First-principles data

Formula & Symmetry & Method & Mean interband ε2 from 800 to 2500 nm \\
\hline
NbNiIr2 & P4/mmm & DFT-r2SCAN & 34 \\
monoclinic yttrium magnesium silicide (Y4Mg7Si6) & C2/m & DFT-r2SCAN & 19 \\
tetragonal ZrAl intermetallic & P4/mmm & DFT-r2SCAN & 23 \\
tetragonal Ta4WMo intermetallic & P4/mmm & DFT-r2SCAN & 28 \\
rhombohedral scandium zirconium telluride (ScZr4Te8) & R-3m & r2SCAN+rVV10 & 9.5 \\
HfZrPt2Cu2In2 & P-4m2 & DFT-r2SCAN & 20 \\
tetragonal La5OSeSn2 & P4/mmm & r2SCAN+rVV10 & 19 \\
orthorhombic Ca3Rh2Bi3 intermetallic & Cmcm & r2SCAN+rVV10 & 19 \\
monoclinic Pd2Cu5Au5 intermetallic & C2/m & DFT-r2SCAN & 29 \\
orthorhombic lanthanum iridium carbide (LaIrC2) & Amm2 & DFT-r2SCAN & 4.4 \\
Th8Al4H11 & P-42m & DFT-r2SCAN & 42 \\
orthorhombic Ba2Pt3 intermetallic & Cmce & DFT-r2SCAN & 18 \\
tetragonal calcium nickel silicide (CaNiSi3) & I4mm & DFT-r2SCAN & 36 \\
CaHfAs2 & R-3m & DFT-r2SCAN & 7.6 \\
monoclinic yttrium hafnium antimonide (Y5HfSb6) & C2/m & r2SCAN+rVV10 & 7.3 \\
Y8SiBi3Te4 & R-3m & r2SCAN+rVV10 & 2.4 \\
W3MnB4 & Pmm2 & DFT-r2SCAN & 43 \\
tetragonal barium chromium cobalt phosphide (BaCrCoP2) & I-4m2 & DFT-r2SCAN & 14 \\
monoclinic AsIrTe4 & P2/m & r2SCAN+rVV10 & 23 \\
tetragonal MgPd15Bi4 intermetallic & P4/mmm & DFT-r2SCAN & 41 \\
tetragonal Ti5Ru4Au intermetallic & P4/mmm & DFT-r2SCAN & 33 \\
Ca3AuSn3Bi2 & P-62m & r2SCAN+rVV10 & 30 \\
NiPd2Pt & P4mm & DFT-r2SCAN & 54 \\
tetragonal yttrium iridium silver carbide (Y2IrAgC) & P4/mmm & DFT-r2SCAN & 23 \\
orthorhombic FeNi4Ir intermetallic & Cmmm & DFT-r2SCAN & 63 \\
orthorhombic zirconium gallium silicide (Zr5Ga2Si2) & Cmce & DFT-r2SCAN & 31 \\
HfGaAl & Imma & DFT-r2SCAN & 37 \\
trigonal manganese gallium silicide (Mn2Ga2Si) & P-3m1 & DFT-r2SCAN & 23 \\
monoclinic calcium palladium antimonide (Ca2Pd2Sb) & C2/c & DFT-r2SCAN & 25 \\
VMoB2 & Amm2 & DFT-r2SCAN & 35 \\
ScNi3Al9 & R32 & DFT-r2SCAN & 21 \\
tetragonal AsNi2PRh2 & P4mm & DFT-r2SCAN & 23 \\